First-principles data

crystal  space group  case  functional  remark  formation energy with Fermi level in mid gap [eV]
Sr2GeO4  Pna21  N on O's site, site 4a at 0.25 0.51 0.36, in the growth that favours it most  r²SCAN with HSE06 band edges  -  2.29
α-AgGaO2  R-3m  point defect F_O, in equilibrium with the phases into which the crystal would decompose  r²SCAN with HSE06 band edges  further charges may be stable  0.63
monoclinic barium yttrium oxide Ba2Y2O5  C2/m  point defect V_O, site 2a at 0 0 0, in the growth that favours it most  r²SCAN with HSE06 band edges  further charges may be stable  -1.24
monoclinic barium strontium arsenide Ba2Sr3As4  P21/c  point defect V_Sr, site 2a at 0 0 0, in the growth that favours it most  r²SCAN+rVV10 with HSE06 band edges  further charges may be stable  0.81
monoclinic BaSrMgSi2O7  P21  point defect V_Si, site 2a at 0.44 0.47 0.6, in the growth that favours it most  r²SCAN with HSE06 band edges  -  5.01
orthorhombic yttrium scandium oxide YScO3  Ibca  point defect Zr_Sc, site 8c at 0.46 0 0.25, in the growth that favours it most  r²SCAN with HSE06 band edges  -  -1.60
Sr2NbN3  C2/c  interstitial H, in the growth that favours it most  r²SCAN with HSE06 band edges  -  0.53
Ba2HfO4  I4/mmm  K on Ba's site, in the growth that favours it most  r²SCAN with HSE06 band edges  -  -0.60
chalcopyrite CuGaTe2  I-42d  point defect V_Te, in the growth that favours it most  r²SCAN+rVV10 with HSE06 band edges  further charges may be stable  2.38
chalcopyrite CuBSe2  I-42d  Mg on Cu's site, in the growth that favours it most  r²SCAN with HSE06 band edges  -  1.89
monoclinic iridium antimonide IrSb2  P21/c  point defect As_Sb, site 4e at 0.16 0.64 0.32, in the growth that favours it most  r²SCAN with HSE06 band edges  further charges may be stable  0.25
orthorhombic thallium tantalum sulfide TlTaS3  Pnma  point defect Cl_S, site 4c at 0.25 0.25 0.79, in the growth that favours it most  r²SCAN with HSE06 band edges  -  -0.17
monoclinic sodium copper sulfide Na2Cu4S3  C2/m  point defect V_Na, site 4i at 0.31 0 0.16, in the growth that favours it most  r²SCAN with HSE06 band edges  -  0.16
rhombohedral LiNbO3  R3c  point defect Ti_Li, in the growth that favours it most  r²SCAN with HSE06 band edges  further charges may be stable  -3.72
tetragonal Sr2CuGaO3S  P4/nmm  point defect N_S, in the growth that favours it most  r²SCAN with HSE06 band edges  -  3.27
tetragonal ordered Cd0.25Zn0.75Se  P-4m2  point defect V_Se, site 2g at 0 0.5 0.14, in the growth that favours it most  r²SCAN+rVV10 with HSE06 band edges  further charges may be stable  1.42